Computed values

formula, symmetry, theory, result
K2Cu3Ge5O14, "P-1, No. 2", r2SCAN, distance to the next valence band of its spin 0.14 eV
Tl3Re2OCl10, I4/mmm, r2SCAN+rVV10, distance to the next valence band of its spin 0.15 eV
K4CePu3S8, R-3m, r2SCAN+rVV10, distance to the next valence band of its spin 0.49 eV; distance to the valence top of the other spin 2.19 eV
BaVS3, Cmc21, r2SCAN, distance to the next valence band of its spin 0.06 eV
Tl3Cd2VF9, "P-3m1, No. 164", r2SCAN+U, distance to the next valence band of its spin 0.00 eV
Ca3In2NpN6, C2/m, r2SCAN, distance to the next valence band of its spin 0.00 eV
RbCdVF6, "Imma, No. 74", r2SCAN+U, distance to the next valence band of its spin 0.12 eV
Fe9Al15O32, C2, r2SCAN+U, distance to the next valence band of its spin 0.00 eV